Simulation summary

When VRuCoAl (#99) is calculated with HSE06 hybrid DFT (remark: another spin order may be lower), the total spin moment is 1.18 μB/formula unit.

When CeThO4 (#166) is calculated with HSE06 hybrid DFT, the total spin moment is 0.00 μB/formula unit.

When NbCo3 (P63mc) is calculated with PBE0 (remark: in its own antiferromagnetic order), the total spin moment is 0.00 μB/formula unit.

We ran HSE06 hybrid DFT on Pb2TiPoO6 (#12) and found that its total spin moment is 0.00 μB/formula unit.

We ran HSE06 hybrid DFT on Y2RuCo3 (#166) and found that its total spin moment is 5.38 μB/formula unit.

We ran GGA-PBE on UIr2Zn3 (#191) and found that its total spin moment is 1.78 μB/formula unit.

We ran r2SCAN+rVV10 on Ruddlesden-Popper SrLa2Al2O7 and found that its total spin moment is 0.00 μB/formula unit.

When Pr3InN (#221) is calculated with TPSS (remark: other calculations of this phase find no net moment), the total spin moment is 6.82 μB/formula unit.